Compound & Space group & Case & Theory & Remark & Result \\
\hline
α-zirconium sulfate & - & - & r²SCAN & - & rms displacement along one axis at 0 K (Zr) 0.034 Å; rms displacement along one axis at 0 K (S) 0.039 Å; rms displacement along one axis at 0 K (O) 0.063 Å \\
Sn4MgS5 & R-3m, rhombohedral & on the lattice of Pb4MgS5 & HSE & doubtful & calculated band gap 0.21 eV \\
K3AcSb2O6 & P-3m1, trigonal & - & r²SCAN shifted to the HSE06 gap & - & refractive index at 589 nm (across c) 1.91; refractive index at 589 nm (along c) 1.82 \\
AgCuFe2O4 & P-6m2, hexagonal & at 600 K & r²SCAN+U & - & frequency below which heat is carried in 100 nm grains (50%) 110 cm-1; frequency below which heat is carried in 100 nm grains (90%) 262 cm-1 \\
Ru2FeSn & Fm-3m & (111) surface, ending in half a plane of Ru over Fe and, on the other side, ending in half a plane of Ru over Sn & r²SCAN & - & mean surface energy 2.34 J/m²; mean tensile surface stress averaged over directions 2.0 N/m \\
Zr2Ru3Ga2 & C2/m, monoclinic & - & r²SCAN & - & mean interband ε2 from 800 to 2500 nm 21 \\
bcc tungsten(100) covered by titanium monoboride (001), coincidence cell 3 & - & - & r²SCAN+rVV10 & - & work of separation 7.42 J/m²; shortest distance across 2.23 Å; contact potential -0.365 eV \\
Sr2ZnScO5 & Cmc21, orthorhombic & - & r²SCAN & - & rms displacement along one axis at 298 K (Sr) 0.082 Å; rms displacement along one axis at 298 K (Zn) 0.090 Å; rms displacement along one axis at 298 K (Sc) 0.079 Å; rms displacement along one axis at 298 K (O) 0.089 Å \\